DFT results

1. tetragonal Ba4HgIn [P4/mmm]: DFT (r2SCAN) reflectivity for light of wavelength 450 nm 43 %, reflectivity for light of wavelength 550 nm 53 %, reflectivity for light of wavelength 633 nm 58 %, reflectivity for light of wavelength 650 nm 58 %
2. Nb5S2 [I4/mmm], neutral O interstitial, 35-atom cell: GFN1-xTB (tight binding) density of electronic states g(E) within roughly 0.4 eV on either side of the Fermi level 1.635 states/eV per atom